{"formula": "MoNi2Sn", "sg": "Fm-3m, cubic", "xc": "MACE-MPA-0 (machine-learned potential)", "unit cell volume [Å³]": 227.2, "number of formula units Z": 4}
{"formula": "I2S2Ta", "sg": "P-1, triclinic", "xc": "r2SCAN+rVV10", "unit cell volume (Z = 2) [Å³]": 287.1}
{"formula": "CrLiO6Si2", "sg": "C2/c, monoclinic", "xc": "DFT (r2SCAN)", "unit cell volume (Z = 4) [Å³]": 407.6}
{"formula": "H2SSr2", "sg": "P-3m1, trigonal", "xc": "hybrid DFT (HSE06)", "unit cell volume [Å³]": 105.7, "number of atoms in the cell": 5}
{"formula": "niobium diselenide", "sg": "P6_3/mmc, hexagonal", "xc": "GFN1-xTB (tight binding)", "unit cell volume (6 atoms) [Å³]": 105.2}
{"formula": "ordered In0.625Al0.375N", "sg": "Cm, monoclinic", "xc": "DFT (r2SCAN)", "unit cell volume (32 atoms) [Å³]": 430.4, "volume per atom [Å³]": 13.45}
{"formula": "BGaV4", "sg": "P4/mcc, tetragonal", "xc": "DFT (r2SCAN)", "unit cell volume [Å³]": 146.0, "number of formula units Z": 2, "volume per atom [Å³]": 12.16}
{"formula": "ordered Si0.5Ge0.5", "sg": "Pmma, orthorhombic", "xc": "GFN1-xTB (tight binding)", "unit cell volume (4 atoms) [Å³]": 92.42}
{"formula": "Ge4Mn2Sc", "sg": "I4/mmm, tetragonal", "xc": "DFT (r2SCAN)", "unit cell volume (14 atoms) [Å³]": 231.5}
{"formula": "BaLa2O6Sn", "sg": "R3, rhombohedral", "xc": "DFT (r2SCAN)", "unit cell volume (hexagonal axes) [Å³]": 507.1, "number of atoms in the cell": 30}
{"formula": "ordered Cd0.75Hg0.25Se", "sg": "Pm, monoclinic", "xc": "Stillinger-Weber (force field)", "unit cell volume (8 atoms) [Å³]": 222.4}
{"formula": "Cs2P2SO5", "sg": "Imm2", "xc": "DFT (PBEsol)", "unit cell volume (Z = 2) [Å³]": 467.2, "volume per atom [Å³]": 23.36}
{"formula": "BaO7Si2Zn2", "sg": "Cmcm, orthorhombic", "xc": "DFT (r2SCAN)", "unit cell volume [Å³]": 673.9, "number of formula units Z": 4}
{"formula": "AlGaSb2", "sg": "P3m1, trigonal", "xc": "DFT (PBEsol)", "unit cell volume [Å³]": 115.7, "number of formula units Z": 1}
{"formula": "CaMg5Se6", "sg": "C2/m, monoclinic", "xc": "hybrid DFT (HSE06)", "unit cell volume [Å³]": 511.1, "number of atoms in the cell": 24, "volume per atom [Å³]": 21.30}
{"formula": "AgCa6Pt", "sg": "Amm2, orthorhombic", "xc": "r2SCAN+D3(BJ)", "unit cell volume (Z = 2) [Å³]": 504.4}